Crystal	Space group	System	Functional	Result
C4H4O3N2	P212121	-	HSE06	calculated direct band gap 4.38 eV
Cr$_{2}$ZrO$_{8}$	#164	free holes	HSE06 + SOC	Seebeck coefficient at 300 K and a carrier concentration of 1e+18 cm⁻³ 786 μV/K; Seebeck coefficient at 300 K and a carrier concentration of 1e+19 cm⁻³ 588 μV/K; Seebeck coefficient at 300 K and a carrier concentration of 1e+20 cm⁻³ 390 μV/K; Seebeck coefficient at 300 K and a carrier concentration of 1e+21 cm⁻³ 198 μV/K
Sr2NH	R-3m	-	r²SCAN	vibrational Helmholtz energy A$_{vib}$ at 50 K 55 meV atom⁻¹; vibrational Helmholtz energy A$_{vib}$ at 100 K 53 meV atom⁻¹; vibrational Helmholtz energy A$_{vib}$ at 200 K 39 meV atom⁻¹; vibrational Helmholtz energy A$_{vib}$ at 298 K 17 meV atom⁻¹; vibrational Helmholtz energy A$_{vib}$ at 600 K -88 meV atom⁻¹; vibrational Helmholtz energy A$_{vib}$ at 1000 K -284 meV atom⁻¹
VS4I	P-1	-	r²SCAN+rVV10	magnetic moment per atom 0.00 μB/atom